First-principles data

[PET-OMAD-S (machine-learned potential)] rutile GeO2, pressure: 12 GPa: S_298.15 = 40.74 J/(mol K); vs expt.: GeO2 (tetragonal, P42/mnm) at ambient pressure: standard entropy 39.71 J/(mol K) (298 K)